trigonal Al1 C1 Hf1 Zr1 in P-3m1
functional: BEEF-vdW
unit-cell volume (Z = 2): 136.2 Å³